| Formula | Space group | Theory | Remark | Result |
|---|---|---|---|---|
| Pd<sub>3</sub>P | #82 | r2SCAN meta-GGA | - | unit cell volume 458.2 Å³; number of atoms in the cell 32 |
| PdNi<sub>3</sub>B<sub>2</sub> | #42 | DFT (PBEsol) | - | conventional cell volume (24 atoms) 223.3 Å³ |
| Ti4ZnC2S | P-6m2 | r2SCAN meta-GGA | - | unit cell volume (8 atoms) 105.0 Å³ |
| Li<sub>2</sub>Sn<sub>2</sub>Se<sub>3</sub> | #12 | DFT (PBEsol) | - | cell volume V (14 atoms) 327.7 Å³ |
| Ca3N2 | Ia-3 | r2SCAN+rVV10 | - | volume of the unit cell (80 atoms) 1470 Å³ |
| ZnNiP | #129 | DFT (PBEsol) | - | volume of the unit cell (Z = 2) 76.89 Å³; volume per atom 12.81 Å³ |
| FeCo<sub>5</sub>Ga<sub>2</sub> | #139 | r2SCAN meta-GGA | - | volume of the conventional unit cell (Z = 2) 185.3 Å³ |
| LuPdSi | Fdd2 | PET-MAD-S 1.6 (machine-learned potential) | - | unit cell volume 454.7 Å³; number of atoms in the cell 24 |
| In<sub>2</sub>TeO<sub>6</sub> | #150 | r2SCAN+rVV10 | - | unit-cell volume 331.0 Å³; number of atoms in the cell 27 |
| FeMoO4Cl | P4/nmm | optB88-vdW | not the ground state | volume of the unit cell 239.6 Å³; number of atoms in the cell 14 |
| SnC<sub>9</sub>Si<sub>6</sub> | #156 | DFT (PBE) | - | cell volume (16 atoms) 173.6 Å³ |
| Au2In3Sn | R3m | DFT (PBEsol) | - | unit cell volume (hexagonal axes, 18 atoms) 425.9 Å³; volume per atom 23.66 Å³ |
| WZ AlAs | - | rSCAN | - | unit cell volume 91.57 Å³; number of atoms in the cell 4; volume per atom 22.89 Å³ |
| bcc In | - | MACE-MPA-0 (machine-learned potential) | - | unit cell volume 55.00 Å³; number of atoms in the cell 2; volume per atom 27.50 Å³ |
| FeOCl | Pmmn | HSE06 hybrid DFT | - | unit-cell volume (6 atoms) 110.7 Å³ |
| Sc3AlO6 | R3 | DFT (PBEsol) | - | volume of the unit cell (hexagonal axes, 30 atoms) 322.1 Å³; volume per atom 10.74 Å³ |